When Cu3Co3Te2O16 in P1 is calculated with r2SCAN+U, the elastic constant C11 is 239 GPa, the elastic constant C12 is 78.1 GPa, the elastic constant C13 is 83.0 GPa, the elastic constant C22 is 213 GPa, the elastic constant C23 is 79.5 GPa and the elastic constant C33 is 220 GPa. When Ba2OI2 in Ibam is calculated with r2SCAN+rVV10, the elastic constant C44 is 5.7 GPa, the elastic constant C55 is 16.9 GPa and the elastic constant C66 is 7.2 GPa. We ran r2SCAN on tilasite (AsCaFMgO4) (remark: elastically unstable) and found that its elastic constant C44 is 22.9 GPa, its elastic constant C55 is 59.5 GPa, its elastic constant C66 is 31.2 GPa, its elastic constant C15 is 25.3 GPa, its elastic constant C25 is -1.2 GPa and its elastic constant C35 is -7.7 GPa. We ran r2SCAN+rVV10 and r2SCAN on Al2MgSe2Te2 in C2 and found that its elastic constant C44 is 29.4 GPa, its elastic constant C55 is 14.8 GPa, its elastic constant C66 is 27.9 GPa, its elastic constant C15 is -2.4 GPa, its elastic constant C25 is -0.6 GPa and its elastic constant C35 is 1.3 GPa. When Pd13S2 in P-1 is calculated with r2SCAN, the elastic constant C11 is 196 GPa, the elastic constant C12 is 140 GPa, the elastic constant C13 is 134 GPa, the elastic constant C22 is 191 GPa, the elastic constant C23 is 122 GPa and the elastic constant C33 is 168 GPa. When TbVB4 in Pbam is calculated with r2SCAN, the elastic constant C44 is 225 GPa, the elastic constant C55 is 221 GPa and the elastic constant C66 is 226 GPa. We ran r2SCAN on MgZr3As4 in Cmmm and found that its elastic constant C44 is 44.4 GPa, its elastic constant C55 is 100 GPa and its elastic constant C66 is 42.0 GPa. When C20H20MnN2O8 in P-1 is calculated with r2SCAN+rVV10, the elastic constant C44 is 18.4 GPa, the elastic constant C55 is 10.9 GPa, the elastic constant C66 is 8.4 GPa, the elastic constant C14 is 1.1 GPa, the elastic constant C15 is -0.3 GPa and the elastic constant C16 is 0.4 GPa. We ran r2SCAN+U+rVV10 on NaMo6Cl13 in P-1 and found that its elastic constant C11 is 32.1 GPa, its elastic constant C12 is 10.5 GPa, its elastic constant C13 is 10.9 GPa, its elastic constant C22 is 26.3 GPa, its elastic constant C23 is 12.5 GPa and its elastic constant C33 is 40.3 GPa. We ran r2SCAN on Sr3Ga4Ge4 in C2/m and found that its elastic constant C11 is 105 GPa, its elastic constant C12 is 37.0 GPa, its elastic constant C13 is 26.3 GPa, its elastic constant C22 is 106 GPa, its elastic constant C23 is 30.3 GPa and its elastic constant C33 is 78.1 GPa. We ran r2SCAN+rVV10 on C5H4LiNO3S in P-1 and found that its elastic constant C24 is 0.0 GPa, its elastic constant C25 is 0.0 GPa, its elastic constant C26 is -0.9 GPa, its elastic constant C34 is 1.1 GPa, its elastic constant C35 is -0.8 GPa and its elastic constant C36 is 1.7 GPa. We ran r2SCAN on Cu4GaAl in C2/m and found that its elastic constant C46 is 0.7 GPa. When CaGeO3 in I41/a is calculated with r2SCAN, the elastic constant C11 is 229 GPa, the elastic constant C12 is 80.8 GPa, the elastic constant C13 is 75.5 GPa, the elastic constant C33 is 237 GPa, the elastic constant C44 is 59.5 GPa and the elastic constant C66 is 67.6 GPa. When La2MgO12Ru3Sr2 in P1 is calculated with r2SCAN, the elastic constant C11 is 237 GPa, the elastic constant C12 is 138 GPa, the elastic constant C13 is 97.3 GPa, the elastic constant C22 is 274 GPa, the elastic constant C23 is 125 GPa and the elastic constant C33 is 310 GPa. We ran r2SCAN on BeGeN2 in Pna21 and found that its elastic constant C11 is 444 GPa, its elastic constant C12 is 114 GPa, its elastic constant C13 is 76.8 GPa, its elastic constant C22 is 428 GPa, its elastic constant C23 is 72.0 GPa and its elastic constant C33 is 483 GPa. When Ca2[B3O3(OH)6](OH)·3H2O in P-1 is calculated with r2SCAN, the elastic constant C45 is 0.8 GPa, the elastic constant C46 is -2.7 GPa and the elastic constant C56 is -3.4 GPa. We ran r2SCAN on calcium zincate (CaZn2(OH)6·2H2O) and found that its elastic constant C46 is -3.2 GPa. We ran r2SCAN on Mg8Sc in I4/mmm and found that its elastic constant C11 is 81.4 GPa, its elastic constant C12 is 11.7 GPa, its elastic constant C13 is 31.4 GPa, its elastic constant C33 is 63.7 GPa, its elastic constant C44 is 38.4 GPa and its elastic constant C66 is 3.9 GPa. We ran r2SCAN+rVV10 on Tl2In3I5 in C2/m and found that its elastic constant C11 is 21.8 GPa, its elastic constant C12 is 19.6 GPa, its elastic constant C13 is 12.2 GPa, its elastic constant C22 is 27.1 GPa, its elastic constant C23 is 7.0 GPa and its elastic constant C33 is 34.3 GPa. When Fe4Ni in I4/m is calculated with r2SCAN, the elastic constant C11 is 290 GPa, the elastic constant C12 is 104 GPa, the elastic constant C13 is 167 GPa, the elastic constant C33 is 214 GPa, the elastic constant C44 is 120 GPa and the elastic constant C66 is 86.2 GPa. We ran r2SCAN on SrLaNi2Sn4 in Amm2 and found that its elastic constant C44 is 32.6 GPa, its elastic constant C55 is 46.7 GPa and its elastic constant C66 is 39.0 GPa. When Ag3F8Zn2 in C2/m is calculated with r2SCAN, the elastic constant C44 is 16.3 GPa, the elastic constant C55 is 10.4 GPa, the elastic constant C66 is 15.5 GPa, the elastic constant C15 is 24.2 GPa, the elastic constant C25 is 13.8 GPa and the elastic constant C35 is 10.1 GPa. When Nb3Ta8W2 in P-1 is calculated with r2SCAN, the elastic constant C45 is -6.2 GPa, the elastic constant C46 is -4.1 GPa and the elastic constant C56 is -0.9 GPa. When In2La3 in Immm is calculated with r2SCAN, the elastic constant C44 is 14.3 GPa, the elastic constant C55 is 28.4 GPa and the elastic constant C66 is 34.4 GPa. When IrNbNi4 in F-43m is calculated with r2SCAN, the elastic constant C11 is 435 GPa, the elastic constant C12 is 175 GPa and the elastic constant C44 is 137 GPa. We ran r2SCAN on NbFeRuAl in F-43m and found that its elastic constant C11 is 417 GPa, its elastic constant C12 is 143 GPa and its elastic constant C44 is 134 GPa. When CaFSbZn in P4/nmm is calculated with r2SCAN, the elastic constant C11 is 124 GPa, the elastic constant C12 is 18.9 GPa, the elastic constant C13 is 36.3 GPa, the elastic constant C33 is 78.8 GPa, the elastic constant C44 is 14.9 GPa and the elastic constant C66 is 11.3 GPa. When Cl9In2Ta3 in C2/m is calculated with r2SCAN+rVV10, the elastic constant C11 is 29.6 GPa, the elastic constant C12 is 23.1 GPa, the elastic constant C13 is 9.6 GPa, the elastic constant C22 is 28.8 GPa, the elastic constant C23 is 12.2 GPa and the elastic constant C33 is 40.3 GPa. When WRh2Pt4 in C2/m is calculated with r2SCAN, the elastic constant C11 is 425 GPa, the elastic constant C12 is 237 GPa, the elastic constant C13 is 191 GPa, the elastic constant C22 is 412 GPa, the elastic constant C23 is 227 GPa and the elastic constant C33 is 434 GPa. When B2F2O3Sn in P31m is calculated with r2SCAN, the elastic constant C11 is 244 GPa, the elastic constant C12 is 64.2 GPa, the elastic constant C13 is 17.4 GPa, the elastic constant C33 is 54.8 GPa, the elastic constant C44 is 31.9 GPa and the elastic constant C15 is 6.3 GPa. We ran r2SCAN on B10Cs2K2O17 in C2/c and found that its elastic constant C46 is -7.2 GPa. When GaMgZnZr in Pmmm is calculated with r2SCAN, the elastic constant C11 is 156 GPa, the elastic constant C12 is 74.9 GPa, the elastic constant C13 is 65.7 GPa, the elastic constant C22 is 169 GPa, the elastic constant C23 is 35.1 GPa and the elastic constant C33 is 153 GPa.